At the PBEsol level, Pt2Co5Cu (space group Cmmm) (remark: another spin order may be lower) shows a net magnetic moment of 9.06 μB per formula unit.

At the r2SCAN level, orthorhombic ScMoB2 (space group Amm2) shows a net magnetic moment of 0.00 μB per formula unit.

At the PBEsol level, cubic Pd7Cu (space group Fm-3m) shows a net magnetic moment of 0.00 μB per formula unit.

At the r2SCAN level, monoclinic Ni2RhPt6 (space group C2/m) shows a net magnetic moment of 0.00 μB per formula unit.